Computed values

triclinic Ti3S4F in P1 by r²SCAN+rVV10 -> unit cell volume (Z = 3) 401.5 Å³, volume per atom 16.73 Å³
tetragonal Rh4CuAl5 in P4/mmm by MACE-MPA-0 (machine-learned potential) -> volume of the conventional unit cell 134.3 Å³, number of atoms in the cell 10